WBrCl₃ (P-1) was studied in r2SCAN+U+rVV10, where its rms displacement of Cl along the a axis at 298 K equals 0.158 Å, its b-axis RMS displacement of Cl at 298 K equals 0.153 Å and its square root of the c-axis mean-square displacement (MSD) of Cl at 298 K equals 0.159 Å.